Computed values

Task: estimate the DFT (r2SCAN) result for rhombohedral Sr2AuP [#160].
Answer: lowest optical phonon at the zone centre (negative if imaginary) 56.57 cm⁻¹, mean lattice thermal conductivity at 300 K 1.199 W/(m K), lattice thermal conductivity across the c axis at 300 K 1.326 W/(m K), lattice thermal conductivity along the c axis at 300 K 0.944 W/(m K) and mean lattice thermal conductivity at 300 K with a single isotope of each element 1.199 W/(m K)

Task: estimate the DFT-PBEsol result for CoGaAl2 [Cmcm].
Answer: lowest optical phonon at the zone centre (negative if imaginary) 94.43 cm⁻¹, electron-phonon coupling constant λ 0.284 and electrons' mean free path at 300 K 8.969 nm

Task: estimate the SevenNet-0 (machine-learned potential) result for trigonal CsScCuF6 [#149].
Answer: lowest optical phonon at the zone centre (negative if imaginary) -98.84 cm⁻¹

Q: What does PET-OMAD-S (machine-learned potential) give for tetragonal RuPt2Cd [#123]?
A: The lowest optical phonon at the zone centre (negative if imaginary) is 80.05 cm⁻¹.

Q: What does rigid-ion Morse (force field) give for rhombohedral CaMnSi2O6 [#148] (uniaxial strain ε = -3% along [11-20])?
A: The lowest optical phonon at the zone centre (negative if imaginary) is 91.63 cm⁻¹.

Task: estimate the DFT-PBEsol result for orthorhombic Ga3AsS2 [#71].
Answer: lowest optical phonon at the zone centre (negative if imaginary) 47.24 cm⁻¹

Q: What does PET-MAD-S 1.6 (machine-learned potential) give for MgCdSi2P4 [I-4] (+1.2% biaxial strain in the (001) plane)?
A: The lowest optical phonon at the zone centre (negative if imaginary) is 93.39 cm⁻¹.

Task: estimate the DFT-PBEsol result for RbPN2 [Fd-3m].
Answer: lowest optical phonon at the zone centre (negative if imaginary) -115.6 cm⁻¹, mean electronic relative permittivity 4.569, long-wavelength refractive index (mean over directions) 2.138 and birefringence (extraordinary less ordinary index) 0.000